First-principles data

We ran LDA on Fe2CoNi [Pmmm] and found that its magnetic moment is 1.14 μB/atom. We ran r2SCAN on Ba2CaGa [Cmmm] and found that its magnetic moment is 0.11 μB/atom. When ThMgGe [Pnma] is calculated with r2SCAN, the magnetic moment is 0.00 μB/atom. When Lu2AsBr2 [P-3m1] is calculated with rev-vdW-DF2, the magnetic moment is 0.00 μB/atom.